Simulation summary

Task: estimate the DFT (r2SCAN) result for TiPt2Cu intermetallic (I4/mmm).
Answer: unscreened Drude ħω_p 4.83 eV, minimum unscreened plasma energy over polarizations 3.96 eV, lowest plasmon energy ħω_pl 20.72 eV, solar absorptivity of the opaque material 43 %, luminous transmittance T_lum for a 10 nm thin film 14 % and spectral width of the indefinite-permittivity range 0.22 eV